DFT results

crystal, symmetry, case, theory, remark, result
AuBa2Ga7, "P4mm, No. 99", -, DFT-r2SCAN, -, energy above the hull (EAH) 6 meV per atom; cohesive energy 3.28 eV per atom; N(EF) 0.28 per eV per atom; bare Sommerfeld coefficient 6.7 mJ/(mol K²); theoretical density 7.09 g cm⁻³; formation energy E_f calculated with spin–orbit coupling (SOC) -0.551 eV per atom
Se8V5, "C2/m, No. 12", -, DFT-r2SCAN, -, energy above the hull (EAH) 0.0 meV per atom; cohesive energy 4.33 eV per atom; N(EF) 0.06 per eV per atom; bare Sommerfeld coefficient 1.8 mJ/(mol K²); theoretical density 5.59 g cm⁻³
AuNiYZn, "R3m, No. 160", -, PBEsol+DMFT, -, Sommerfeld coefficient 5.900 mJ/(mol K²)
Fe2Ge2NSr2, "C2/m, No. 12", -, DFT-r2SCAN, -, energy above the hull (EAH) 0.0 meV per atom; cohesive energy 4.18 eV per atom; N(EF) 0.26 per eV per atom; bare Sommerfeld coefficient 4.34 mJ/(mol K²); theoretical density 5.41 g cm⁻³
a-Fe0.67Co0.18Nb0.08P0.07, -, -, DFT-r2SCAN, a learned potential made the glass, phonon entropy at 300 K 3.54 k_B per atom; ZPVE 37.5 meV per atom
PS2Se2Y, "P-1, No. 2", -, r²SCAN+rVV10, -, molar heat capacity at constant volume at 50 K 41.4 J/(mol K); molar heat capacity at constant volume at 100 K 82.8 J/(mol K); molar heat capacity at constant volume at 200 K 118.8 J/(mol K); molar heat capacity at constant volume at 298 K 133.2 J/(mol K); molar heat capacity at constant volume at 600 K 144.6 J/(mol K); molar heat capacity at constant volume at 1000 K 147.6 J/(mol K)
Na2Ni2S4Ti, "C2/m, No. 12", -, PBEsol+DMFT, -, Sommerfeld coefficient 19.224 mJ/(mol K²)
Mg2Ag4In, P1, -, DFT-r2SCAN, -, energy above the hull (EAH) 78 meV per atom; cohesive energy 2.55 eV per atom; N(EF) 0.29 per eV per atom; bare Sommerfeld coefficient 4.83 mJ/(mol K²); theoretical density 7.21 g cm⁻³
Y16Mg3Rh4Al, R3m, -, DFT-r2SCAN, -, energy above the hull (EAH) 0.0 meV per atom; cohesive energy 4.45 eV per atom; N(EF) 0.73 per eV per atom; bare Sommerfeld coefficient 41.3 mJ/(mol K²); theoretical density 4.97 g cm⁻³
Sn4Y, "Imma, No. 74", -, DFT-r2SCAN, -, energy above the hull (EAH) 109 meV per atom; cohesive energy 3.71 eV per atom; N(EF) 0.41 per eV per atom; bare Sommerfeld coefficient 4.80 mJ/(mol K²); theoretical density 7.01 g cm⁻³; formation energy E_f calculated with spin–orbit coupling (SOC) -0.273 eV per atom
Hf3NbBi2P2, P3m1, -, PBEsol+DMFT, -, Sommerfeld coefficient 8.128 mJ/(mol K²)
LaPdAl4, Pmma, -, DFT-r2SCAN, -, energy above the hull (EAH) 106 meV per atom; cohesive energy 4.30 eV per atom; N(EF) 0.45 per eV per atom; bare Sommerfeld coefficient 6.36 mJ/(mol K²); theoretical density 5.03 g cm⁻³
Ga2In2Zn, "R-3m, No. 166", -, DFT-r2SCAN, -, energy above the hull (EAH) 135 meV per atom; cohesive energy 2.26 eV per atom; N(EF) 0.40 per eV per atom; bare Sommerfeld coefficient 4.75 mJ/(mol K²); theoretical density 6.84 g cm⁻³
X2-Lu2O5Si, "C2/c, No. 15", -, DFT-r2SCAN, -, phonon entropy at 50 K 12.8 J/(mol K); phonon entropy at 100 K 43.2 J/(mol K); phonon entropy at 200 K 104.8 J/(mol K); phonon entropy at 298 K 156.0 J/(mol K); phonon entropy at 600 K 270.4 J/(mol K); phonon entropy at 1000 K 365.6 J/(mol K)
NiTa2, "Fmmm, No. 69", -, PBEsol+DMFT, -, Sommerfeld coefficient 7.104 mJ/(mol K²)
CaNiSi3, "I4mm, No. 107", -, "r²SCAN, harmonic, at constant volume", -, isochoric heat capacity at 298 K from r2SCAN harmonic lattice dynamics 110.5 J/(mol K)
Al3Sc5, "C2/m, No. 12", -, DFT-r2SCAN, -, energy above the hull (EAH) 54 meV per atom; cohesive energy 4.21 eV per atom; N(EF) 1.06 per eV per atom; bare Sommerfeld coefficient 20.08 mJ/(mol K²); theoretical density 2.90 g cm⁻³
AgCa2Ge2, "C2/m, No. 12", -, DFT-r2SCAN, -, energy above the hull (EAH) 9 meV per atom; cohesive energy 3.57 eV per atom; N(EF) 0.32 per eV per atom; bare Sommerfeld coefficient 3.80 mJ/(mol K²); theoretical density 4.83 g cm⁻³
wolframite-type ScNbO4, P2/c, -, DFT-PBEsol, -, coefficient of linear expansion at 300 K averaged over the three principal axes 3.814 ×10⁻⁶ K⁻¹; heat-capacity-weighted average of the mode Grüneisen parameters at 300 K 0.723; constant-pressure heat capacity at 300 K 113.34 J/(mol K); standard entropy at 298.15 K 104.40 J/(mol K)
Au6Cu2TiZr3, "I4mm, No. 107", -, PBEsol+DMFT, -, Sommerfeld coefficient 28.40 mJ/(mol K²)
Ag3Ca4F12, "Im-3, No. 204", -, DFT-r2SCAN, -, phonon entropy at 50 K 86 J/(mol K); phonon entropy at 100 K 218 J/(mol K); phonon entropy at 200 K 443 J/(mol K); phonon entropy at 298 K 606 J/(mol K); phonon entropy at 600 K 920 J/(mol K); phonon entropy at 1000 K 1157 J/(mol K)
melt-quenched amorphous Si0.73C0.27 (ρ = 2.321 g/cm³), -, -, r²SCAN+rVV10, a learned potential made the glass, phonon entropy at 300 K 1.89 k_B per atom; ZPVE 77.8 meV per atom
CaLaRh2In4, Amm2, -, DFT-r2SCAN, -, energy above the hull (EAH) 0.0 meV per atom; cohesive energy 4.02 eV per atom; N(EF) 0.40 per eV per atom; bare Sommerfeld coefficient 7.60 mJ/(mol K²); theoretical density 7.72 g cm⁻³
a-Fe0.73W0.05B0.22, -, -, DFT-r2SCAN, a learned potential made the glass, phonon entropy at 300 K 2.97 k_B per atom; ZPVE 50.4 meV per atom
AgCaNi2Zn2, "P-3m1, No. 164", in the CaAu2AgZn2 lattice, PBEsol+DMFT, -, Sommerfeld coefficient 10.482 mJ/(mol K²)
Cu2H2KO10S2, "C2/m, No. 12", -, DFT-r2SCAN, -, molar heat capacity at constant volume at 50 K 56 J/(mol K); molar heat capacity at constant volume at 100 K 122 J/(mol K); molar heat capacity at constant volume at 200 K 211 J/(mol K); molar heat capacity at constant volume at 298 K 267 J/(mol K); molar heat capacity at constant volume at 600 K 352 J/(mol K); molar heat capacity at constant volume at 1000 K 388 J/(mol K)
Ni6Cu2Al, P42/mnm, -, DFT-r2SCAN, -, energy above the hull (EAH) 63 meV per atom; cohesive energy 4.49 eV per atom; N(EF) 0.84 per eV per atom; bare Sommerfeld coefficient 17.73 mJ/(mol K²); theoretical density 8.58 g cm⁻³
Au5K, "P6/mmm, No. 191", element: Au, "PBEsol, harmonic, at constant volume", -, PBEsol harmonic phonon heat capacity CV at 298 K 146.4 J/(mol K)
FeMn3Nb4, "Pmmm, No. 47", -, PBEsol+DMFT, -, Sommerfeld coefficient 21.312 mJ/(mol K²)
Ge2Pd2Pt(100) slab, "Cmc21, No. 36", film 3.8 angstroms in thickness, PBEsol+DMFT, -, Sommerfeld coefficient 5.220 mJ/(mol K²)
CGeSi4, "Imm2, No. 44", -, PET-OMAD-S (machine-learned potential), -, lowest q = 0 optical phonon frequency ν_opt (minus sign if imaginary) 110.1 cm-1; coefficient of linear expansion at 300 K averaged over the three principal axes 3.022 ×10⁻⁶ K⁻¹; heat-capacity-weighted average of the mode Grüneisen parameters at 300 K 0.508; constant-pressure heat capacity at 300 K 116.82 J/(mol K); standard entropy at 298.15 K 118.08 J/(mol K)
IrLa2O2P2Pd, "P-4m2, No. 115", -, DFT-r2SCAN, -, energy above the hull (EAH) 46 meV per atom; cohesive energy 6.05 eV per atom; N(EF) 0.44 per eV per atom; bare Sommerfeld coefficient 8.40 mJ/(mol K²); theoretical density 7.82 g cm⁻³; formation energy E_f calculated with spin–orbit coupling (SOC) -2.109 eV per atom